Computed values

1. Ni4GeSi3 (space group R3): DFT-PBE conventional cell volume (hexagonal axes) 287.8 Å³, number of formula units Z 3
2. TiSnO4 (space group I41md): DFT-PBEsol unit cell volume 270.7 Å³, number of formula units Z 4
3. MnFe2Ni3 (space group P4/mmm): DFT (LDA) unit cell volume 60.98 Å³, number of atoms in the cell 6, volume per atom 10.16 Å³
4. RbGaCuN2 (space group P-4m2): PET-MAD-S 1.6 (machine-learned potential) cell volume V 87.41 Å³, number of formula units Z 1